{"formula": "tetragonal Ga2MgRu2", "sg": "P4/mbm", "xc": "DFT (r2SCAN)", "absorption of a small sphere in water (400 to 700 nm) [μm²/μm³]": 17, "absorption of a small sphere in water (700 to 1350 nm) [μm²/μm³]": 3.6}
{"formula": "CGaTi2 MAX phase", "case": "silicon dissolved at low concentration", "xc": "DFT (r2SCAN)", "remark": "it replaces Ga; with a chemical potential of -0.89 eV for the replaced atom", "heat of solution from its element [eV]": -0.99}
{"formula": "monoclinic Br5FSn3", "sg": "C2/m", "xc": "r²SCAN+rVV10", "energy above hull [meV/atom]": 122, "cohesive energy [eV/atom]": 3.06, "density [g/cm³]": 4.46, "formation energy with spin-orbit coupling [eV/atom]": -0.973}
{"formula": "hexagonal AuBaP", "sg": "P63/mmc", "xc": "DFT (LDA)", "volume [Å³ per atom]": 24.4}
{"formula": "monoclinic S2Sb", "sg": "C2/m", "case": "mobile holes (h⁺)", "xc": "HSE06+SOC", "Seebeck coefficient at 900 K (doping 1e+18 per cm³) [μV/K]": 758, "Seebeck coefficient at 900 K (doping 1e+19 per cm³) [μV/K]": 567, "Seebeck coefficient at 900 K (doping 1e+20 per cm³) [μV/K]": 371, "Seebeck coefficient at 900 K (doping 1e+21 per cm³) [μV/K]": 181}
{"formula": "trigonal HSi", "sg": "P-3m1", "xc": "r²SCAN+rVV10 and r²SCAN", "mean longitudinal polar phonon [meV]": 72}
{"formula": "tetragonal AgI4In", "sg": "I-4", "xc": "r²SCAN shifted to the HSE06 gap+SOC", "refractive index at long wavelengths": 2.14, "electronic permittivity": 4.59, "refractive index at 589 nm": 2.28, "birefringence at long wavelengths": 0.006, "birefringence at 589 nm": 0.007, "onset of direct absorption at 1 per μm [eV]": 2.58}
{"formula": "rhombohedral Ba3InS6Y", "sg": "R-3c", "xc": "r²SCAN+rVV10 and r²SCAN", "electron Frohlich coupling": 1.80, "electron polaron binding [meV]": 62, "electron polaron mass [m_e]": 0.78, "hole Frohlich coupling": 2.82, "hole polaron binding [meV]": 99, "hole polaron mass [m_e]": 2.7}
{"formula": "tetragonal FeNiRh2", "sg": "I4/mmm", "xc": "DFT (r2SCAN)", "magnetic moment [μB per atom]": 0.00}
{"formula": "(1-10)-oriented triclinic NaP15 surface", "sg": "P-1", "case": "terminated by a half layer of Na, with P beneath", "xc": "r²SCAN+rVV10", "surface energy [J/m²]": 0.23}
{"formula": "cubic Ni2Pr", "sg": "Fd-3m", "xc": "DFT (r2SCAN)", "highest phonon frequency [cm-1]": 209, "mean phonon frequency [cm-1]": 137, "Debye temperature of the mean phonon frequency [K]": 263, "widest phonon gap [cm-1]": 0, "zero point energy [meV/atom]": 25.5, "isochoric specific heat at 298 K [J/(g K)]": 0.278}
{"formula": "Hg0.125Mg0.875S0.9375Se0.0625–GaAs heterointerface, strained to GaAs (110)", "xc": "HSE06+SOC", "hole barrier from the first layer into the second [eV]": -2.036, "computed first layer's gap [eV]": 3.379, "computed second layer's gap [eV]": 1.304}
{"formula": "orthorhombic Co2SnZr2", "sg": "Cmmm", "xc": "DFT-PBEsol", "lowest optical phonon at the zone centre (negative if imaginary) [cm⁻¹]": 93.61}
{"formula": "C10H10N4O2", "sg": "C2/c", "xc": "r²SCAN+rVV10", "mean Bader charge (C) [e]": 0.64, "mean Bader charge (H) [e]": 0.11, "mean Bader charge (O) [e]": -1.21, "mean Bader charge (N) [e]": -1.27}
{"formula": "rhombohedral Al2BiGaO6", "sg": "R3", "case": "superlattice, 2/2 stacking", "xc": "hybrid DFT (HSE06)", "formation energy [eV per atom]": -2.25}
{"formula": "high-temperature BaO3Si", "case": "substitutional N on the O site, 4a (0.18, 0.28, 0.54)", "xc": "hybrid DFT (HSE06)", "zero phonon line (electron capture at charge 0) [eV]": 4.14, "relaxation energy (electron capture at charge 0) [eV]": 1.30, "mean phonon energy (electron capture at charge 0) [meV]": 78, "lower bound on the Huang Rhys factor (electron capture at charge 0)": 16.6, "classical barrier to nonradiative capture (electron capture at charge 0) [eV]": 1.56, "emission peak if radiative (electron capture at charge 0) [eV]": 2.84}